With r²SCAN+rVV10, we obtain for B-N-H glass (46 at.% N and 8 at.% H, balance B, 2.975 g/cm3) (remark: a learned potential made the glass; the glass is under strong stress) a P of 11.1 GPa.
Calculations on Si-C-H-N glass (20 at.% C, 8 at.% H and 8 at.% N, balance Si, 2.433 g/cm3) with r²SCAN+rVV10 (remark: a learned potential made the glass) yield a P of -2.9 GPa.